Compound & Symmetry & Functional & Result \\
\hline
6R-lead diiodide & - & r²SCAN+rVV10 and r²SCAN & electron Frohlich coupling 2.27; electron polaron binding 30 meV; electron polaron mass 0.65 m_e; hole Frohlich coupling 3.68; hole polaron binding 51 meV; hole polaron mass 2.4 m_e \\
Ag2Nb4O11 & Cc & r²SCAN & electron Frohlich coupling 3.78; electron polaron binding 261 meV; mean longitudinal polar phonon 66 meV \\
tetragonal silicon(IV) sulfide & - & r²SCAN & electron Frohlich coupling 0.754; electron polaron binding 42 meV; electron polaron mass 0.59 m_e; hole Frohlich coupling 1.16; hole polaron binding 64 meV; hole polaron mass 1.5 m_e \\
SrAuO2 & C2/m & r²SCAN & electron Frohlich coupling 1.86; electron polaron binding 63 meV; electron polaron mass 0.88 m_e; mean longitudinal polar phonon 33 meV \\
beta-calcium pentafluoroaluminate & - & r²SCAN & electron Frohlich coupling 4.11; electron polaron binding 252 meV; electron polaron mass 1.5 m_e; hole Frohlich coupling 18.0; mean longitudinal polar phonon 58 meV \\
YInSe2 & R3m & r²SCAN+rVV10 and r²SCAN & electron Frohlich coupling 1.64; electron polaron binding 32 meV; electron polaron mass 0.65 m_e; hole Frohlich coupling 1.17; hole polaron binding 23 meV; hole polaron mass 0.31 m_e \\
K3V(O2)4 & I-42m & r²SCAN & electron Frohlich coupling 11.8; hole Frohlich coupling 12.7; mean longitudinal polar phonon 29 meV \\
BaMgSiS4 & P21/m & r²SCAN & electron Frohlich coupling 3.96; electron polaron binding 110 meV; electron polaron mass 3.3 m_e; hole Frohlich coupling 4.15; hole polaron binding 119 meV; mean longitudinal polar phonon 26 meV \\